DFT results

CoMo2S4 in C2/m
functional: r²SCAN
unit cell volume (Z = 2): 221.3 Å³

In-Sn compound In3Sn in Pm-3m, No. 221
functional: PET-OMat-S (machine-learned potential)
volume of the unit cell: 110.6 Å³
number of atoms in the cell: 4

holmium nickel phosphide (Ho2Ni12P7) in P-6, No. 174
functional: r²SCAN
unit cell volume: 254.5 Å³
number of formula units Z: 1
volume per atom: 12.12 Å³

CuBeGaSe3 in Cc
functional: r²SCAN+rVV10
unit-cell volume (24 atoms): 478.1 Å³